First-principles data

- VLi2HO2 in P-3m1: r²SCAN, with HSE06's ε∞ highest vibration at Γ, with the longitudinal shift 1134 cm⁻¹, largest principal refractive index 2.14